Computed values

We ran AMSET (on r2SCAN's bands) on BiSbTe2S (R3m) (remark: without piezoelectric scattering) and found that its electron mobility in the photodiode is 527.3 cm²/(V s) and its mobility μ$_p$ of holes in the photodiode material is 167.6 cm²/(V s).

We ran AMSET (on r2SCAN's bands) on BaSrPb$_2$O$_6$ (barium strontium lead oxide) (No. 26) and found that its electron mobility in the photodiode is 33.0 cm²/(V s) and its mobility μ$_p$ of holes in the photodiode material is 9.7 cm²/(V s).